DFT results

* germanium selenide monolayer contacted by Ta2Se: r2SCAN+rVV10 with HSE06 band edges (remark: this method failed a lab check: a barrier's change between two contacts, against spectra) electron barrier 0.664 eV, hole barrier 1.206 eV